Computed values

1. ZrMoN$_{2}$ (Pnma, No. 62), (111) surface: DFT (r2SCAN) surface energy 2.09 J/m²
2. GdTl (P4/mmm, No. 123), (001) surface, outermost layer a half-occupied layer of Gd, subsurface Tl: DFT (r2SCAN) surface energy 1.41 J/m²